Computed values

MgZnO2 (Pmc21) / r2SCAN+D3(BJ)-ATM / unit-cell volume 93.72 Å³ / number of formula units Z 2 / volume per atom 11.71 Å³
calcium palladium oxide Ca2PdO3 (Immm) / CHGNet 0.3.0 (machine-learned potential) / unit-cell volume (12 atoms) 162.9 Å³ / volume per atom 13.57 Å³
tantalum vanadium sulfide TaVS5 (Pm) / GGA-PBEsol / unit-cell volume 139.9 Å³ / number of formula units Z 1 / volume per atom 19.99 Å³
Zr2Nb2Ta4SiGe3 (I4mm) / PET-OMAD-S (machine-learned potential) / unit-cell volume 418.2 Å³ / number of formula units Z 2
KLaSSe2Sr (Cmcm) / GGA-PBEsol / unit-cell volume 1424 Å³ / number of formula units Z 4 / volume per atom 59.32 Å³
barium strontium cadmium telluride BaSr2CdTe4 (P2/m) / MACE-MPA-0 (machine-learned potential) / unit-cell volume (Z = 1) 299.1 Å³
calcium nickel silicide CaNiSi2 (Cmcm) / GGA-PBEsol / unit-cell volume 261.9 Å³ / number of atoms in the cell 16
C3H3BrN2O3 (P21/m) / PET-OMat-S+D3(BJ) (machine-learned potential) / unit-cell volume (Z = 2) 294.2 Å³ / volume per atom 12.26 Å³
copper silver chloride CuAgCl2 (P4/mmm) / MACE-MPA-0+D3(BJ) (machine-learned potential) / unit-cell volume (4 atoms) 75.55 Å³
Nb-Pb compound Nb5Pb (Cmmm) / GGA-PBEsol / unit-cell volume (12 atoms) 220.5 Å³ / volume per atom 18.37 Å³
lithium niobium sulfide Li7Nb12S24 (P-1) / SG4 / unit-cell volume (43 atoms) 731.1 Å³
Al3BPSb3 (R3m) / r2SCAN+SOC / unit-cell volume (hexagonal axes, 24 atoms) 601.8 Å³ / volume per atom 25.07 Å³